First-principles data

* La11Au12ZnBi16 (P1): HSEsol density 11.30 g/cm³, energy above competing phases 44 meV/atom
* MgCdSi2S6 (R3): r2SCAN density 3.469 g/cm³, mean distance to the nearest neighbour 2.354 Å, lattice constant a 6.070 Å, lattice constant c 17.34 Å, mean distance from Mg to its 6 nearest neighbours 2.616 Å, mean distance from Cd to its 6 nearest neighbours 2.715 Å
* Sr5CaTe6 (C2/m): r2SCAN+rVV10 highest phonon frequency 184 cm-1, highest longitudinal phonon frequency at gamma 184 cm-1, mean phonon frequency 102 cm-1, Debye temperature of the mean phonon frequency 196 K, widest phonon gap 0 cm-1, zero point energy 19.0 meV/atom
* HfNiP (P-6m2): r2SCAN field gradient Vzz (Hf) 2.27 ×10²¹ V/m², field gradient's asymmetry (Hf) 0.00, quadrupole coupling size (Hf) 185 MHz, highest NQR line (Hf) 39.6 MHz, field gradient Vzz (Ni) -0.96 ×10²¹ V/m², field gradient's asymmetry (Ni) 0.00
* Ca8Mg2Au (C2/m): r2SCAN width of hyperbolic range 0.00 eV, mean interband ε2 from 800 to 2500 nm 27
* ordered Sn0.125Si0.875 (P-4m2), ε_biax = +2.4% in the (001) plane: HSE06 computed band gap 0.69 eV
* zinc-blende InP (F-43m), interstitial Ag: HSE06 transition level below conduction band (+1/0) 0.00 eV
* Mn4CN (I-4m2): r2SCAN+rVV10 (remark: not an altermagnet) spin polarisation of a current along its best direction 0.00 %